Simulation summary

Calculations on Zr2HfC [P63/mmc] with PET-OMat-S (machine-learned potential) yield an incompressibility of 112 GPa. With r2SCAN, we obtain for TiBeP [P-62m] a formation energy from the elements of -0.73 eV/atom. Calculations on hcp Ru with r2SCAN yield a theoretical energy band gap of 0.00 eV. As measured, it has a band gap of 0 eV (hexagonal, a metal, no gap). Calculations on CaPtSb [Pnma, #62] with r2SCAN yield a theoretical density of 8.85 g/cm³, an E_compound − E_competing phases of -77 meV atom⁻¹, a crystal binding energy relative to isolated atoms of 4.52 eV/atom and a density of states at the Fermi level of 0.42 per eV per atom.